Simulation summary

Ge3Si2 (space group Imm2, #44), Si_i[0], 30-atom supercell, Ge-rich conditions
functional: rev-vdW-DF2
remark: doubtful: it includes the strain energy of another functional's geometry
E_f: 3.79 eV

CaNi3P4O14 (space group P2_1/c, #14)
functional: HSE06
theoretical VBM–CBM gap: 5.56 eV

intermetallic Y3Ni2Zn (space group P4/mmm, #123)
functional: r2SCAN
small-sphere absorption in water over the 400–700 nm range: 23 μm²/μm³
small-sphere absorption in water over the 700–1350 nm range: 7.7 μm²/μm³

intermetallic LaCoGa (space group C2/m, #12)
functional: r2SCAN
remark: metallic, and in good metals electrons carry most of the heat
bulk-to-shear modulus ratio: 1.85
longitudinal acoustic velocity: 3.76 km s⁻¹
speed of sound (transverse waves): 2.10 km s⁻¹
mean sound velocity vm: 2.34 km s⁻¹
Debye temperature (ΘD): 257 K
minimal lattice thermal conductivity (k_min): 0.60 W/(m·K)